In3NSb2 in Cm was studied in PBEsol, where its unit cell volume (Z = 2) equals 280.5 Å³ and its volume per atom equals 23.37 Å³. Within MS-B86bl, Ti3Fe2Ga in P4/mmm is found to have a unit cell volume of 82.57 Å³, a number of formula units Z of 1 and a volume per atom of 13.76 Å³. Within r²SCAN, Ba2CaSnTe4 (barium calcium tin telluride) in R-3m is found to have a unit cell volume (hexagonal axes) of 915.8 Å³, a number of atoms in the cell of 24 and a volume per atom of 38.16 Å³. the Ta-Mo-Ir-Ag compound TaMoIrAg in Pmm2 was studied in PET-OMat-S (machine-learned potential), where its unit cell volume equals 64.55 Å³, its number of formula units Z equals 1 and its volume per atom equals 16.14 Å³. In4SiS3 in Pmmm was studied in PBEsol (remark: doubtful: it relaxed to a cell whose proportions differ from the given one's by over 8%), where its unit cell volume equals 171.3 Å³ and its number of formula units Z equals 1. Within MACE-MPA-0 (machine-learned potential), MnPtAs (manganese platinum arsenide) in P42/mmc is found to have a unit cell volume (6 atoms) of 110.3 Å³ and a volume per atom of 18.38 Å³. the Y-Sc-Au compound Y3ScAu4 in P4/mmm was studied in r2SCAN+SOC, where its unit cell volume equals 175.4 Å³ and its number of formula units Z equals 1. Within r²SCAN, Ca2NbSnO6 (calcium niobium tin oxide) in I4/m is found to have a unit cell volume (Z = 2) of 254.4 Å³ and a volume per atom of 12.72 Å³. Within r²SCAN, Ba2Cu2P2Te2O13 in C2/c is found to have a unit cell volume of 1179 Å³, a number of atoms in the cell of 84 and a volume per atom of 14.04 Å³. Li2CaGeO4 in I-42m was studied in r²SCAN, where its unit cell volume (16 atoms) equals 172.8 Å³. Within PBEsol, the Ba-Al-Ag compound Ba2Al3Ag in R-3m is found to have a unit cell volume (hexagonal axes, Z = 3) of 442.9 Å³. the Hf-Co-Ga compound HfCo4Ga3 in P4/mmm was studied in r²SCAN, where its unit cell volume equals 99.02 Å³ and its number of atoms in the cell equals 8. Within vdW-DF2, Zn4SSeTe2 in C2/m is found to have a unit cell volume of 387.0 Å³ and a number of formula units Z of 2. Ra2RuBr6 (radium ruthenium bromide) in Fm-3m was studied in r2SCAN+rVV10, where its unit cell volume (36 atoms) equals 1061 Å³. Within PET-OMat-S (machine-learned potential), MgCd2O3 (magnesium cadmium oxide) in P-3m1 is found to have a unit cell volume of 73.92 Å³, a number of atoms in the cell of 6 and a volume per atom of 12.32 Å³. Within HISS+SOC, VPd3Cu2 in P4/mmm is found to have a unit cell volume of 82.62 Å³, a number of atoms in the cell of 6 and a volume per atom of 13.77 Å³.